DFT results

1. MgPbHg2S4 in Cm: r2SCAN meta-GGA unit cell volume 431.1 Å³, number of formula units Z 2
2. inverse perovskite Ti3InN: MACE-MPA-0 (machine-learned potential) unit cell volume (Z = 1) 74.65 Å³
3. CsCl-type MgPd in Pm-3m: DFT (PBE) unit cell volume (Z = 1) 32.24 Å³
4. Ca2CrRuO6 in P21/c: r2SCAN+U unit cell volume (Z = 2) 220.8 Å³
5. InGa3O6 in R3: DFT (PBE) unit cell volume (hexagonal axes) 323.8 Å³, number of formula units Z 3
6. YRh in P21/m: HSE06 hybrid DFT unit cell volume (4 atoms) 83.46 Å³, volume per atom 20.87 Å³
7. CdMg4S3Te2 in Imm2: PET-OMAD-S (machine-learned potential) unit cell volume (20 atoms) 534.4 Å³
8. BiIn3Te6 in P21/m: r2SCAN meta-GGA unit cell volume (Z = 2) 760.8 Å³
9. KLiO in P63/mmc: r2SCAN+rVV10 unit cell volume (Z = 2) 80.76 Å³
10. ZrNb2WS8 in P3m1: r2SCAN+D3(BJ) unit cell volume (12 atoms) 237.2 Å³
11. Fe5CoPtNi in P4/mmm: MACE-MPA-0 (machine-learned potential) unit cell volume (8 atoms) 99.03 Å³, volume per atom 12.38 Å³
12. Ba6Bi5Sb4 in Immm: r2SCAN+rVV10 unit cell volume (Z = 2) 1117 Å³, volume per atom 37.24 Å³
13. TaTiN2 in Pmma: DFT (PBEsol) unit cell volume (Z = 2) 81.21 Å³, volume per atom 10.15 Å³
14. Ti6Zn2As in P-62m: r2SCAN meta-GGA unit cell volume 146.0 Å³, number of formula units Z 1
15. cubic strontium titanate in Pm-3m: DFT-LDA unit cell volume 57.58 Å³, number of formula units Z 1, volume per atom 11.52 Å³
16. V5As3 in Pnma: r2SCAN meta-GGA unit cell volume 480.3 Å³, number of atoms in the cell 32
17. PdSe6I2 in P-1: r2SCAN+rVV10 unit cell volume (Z = 1) 257.8 Å³, volume per atom 28.64 Å³
18. Mg4Al3 in P6/mmm: r2SCAN meta-GGA unit cell volume (7 atoms) 139.2 Å³, volume per atom 19.89 Å³
19. GeY2S4 in I-4m2: DFT (PBE) unit cell volume 332.9 Å³, number of formula units Z 2, volume per atom 23.78 Å³
20. WAs in Pnma: r2SCAN+rVV10 unit cell volume (8 atoms) 129.4 Å³
21. Sr2BiGaTe5 in Cmc21: r2SCAN+rVV10 unit cell volume (36 atoms) 1203 Å³, volume per atom 33.43 Å³
22. Ca2BiTaO6 in P21/c: r2SCAN meta-GGA unit cell volume (20 atoms) 279.2 Å³
23. InYAl2N4 in P-42m: DFT (PBE) unit cell volume (Z = 1) 109.0 Å³
24. VMo2Se2S4 in P3m1: r2SCAN+rVV10 unit cell volume (9 atoms) 174.1 Å³, volume per atom 19.34 Å³
25. Cs2YScS4 in P-3m1: r2SCAN meta-GGA unit cell volume 220.4 Å³, number of atoms in the cell 8, volume per atom 27.55 Å³
26. MnPd6In3 in P21/m: r2SCAN meta-GGA unit cell volume (Z = 2) 328.0 Å³
27. Na2CuCoSe2 in Pmma: r2SCAN meta-GGA unit cell volume (Z = 4) 443.8 Å³, volume per atom 18.49 Å³
28. ordered IrIn1.25Ga0.75 in P-43m: MACE-MPA-0 (machine-learned potential) unit cell volume 244.7 Å³, number of atoms in the cell 12
29. MgCoH3 in Pm-3m: DFT (PBE) unit cell volume (Z = 1) 35.80 Å³
30. hexagonal germanium dioxide: SevenNet-0 (machine-learned potential) unit cell volume (Z = 3) 128.9 Å³, volume per atom 14.32 Å³
31. Mg4Y5Zn in P4/mmm: DFT (PBEsol) unit cell volume 255.6 Å³, number of formula units Z 1
32. Mg2SiSe4 in I-42m: r2SCAN+SOC unit cell volume 378.9 Å³, number of atoms in the cell 14, volume per atom 27.06 Å³